DFT results

Within r2SCAN and r2SCAN+rVV10, MgGaAlTeSe3 (P1) is found to have a high-frequency dielectric constant of 5.89, an ionic permittivity of 2.67, a refractive index (RI) of 2.43, a birefringence δ of 0.065, a below-gap reflectance of 0.173 and an electronic polarisability of 27.8 Å³ per formula unit. orthorhombic BaVS₃ (Cmc2₁, No. 36) was studied in r2SCAN and PBEsol+U, where its high-frequency dielectric constant equals 8.53, its ionic permittivity equals 13.1, its refractive index (RI) equals 2.92, its birefringence δ equals 0.427, its below-gap reflectance equals 0.240 and its electronic polarisability equals 19.9 Å³ per formula unit.